{"formula": "TaTiW4", "sg": "Cmmm, No. 65", "xc": "PBEsol+DMFT", "electronic specific heat coefficient [mJ/(mol K²)]": 9.546}
{"formula": "CSbV2", "sg": "P6_3/mmc, No. 194", "xc": "PBEsol+DMFT", "electronic specific heat coefficient [mJ/(mol K²)]": 13.112}
{"formula": "Au3Pd2", "sg": "Immm, No. 71", "xc": "PBEsol+DMFT", "electronic specific heat coefficient [mJ/(mol K²)]": 3.290}
{"formula": "Co2GaGe", "sg": "Fm-3m, No. 225", "xc": "PBEsol+DMFT", "electronic specific heat coefficient [mJ/(mol K²)]": 27.236}